First-principles data

LiLa2FeO6 [R-3], Ag substituting for Li, 1 in 4 by r²SCAN (remark: not the ground state) => M_tot per cell 12 μ_B, maximum site-projected spin moment 2.509 μ_B